DFT results

At the r²SCAN level, interstitial Si in Hf$_{2}$Ni$_{4}$Si$_{4}$Zr (Immm) (remark: with the framework broken) shows a binding energy E$_{b}$ of one inserted Si atom of -2.63 eV.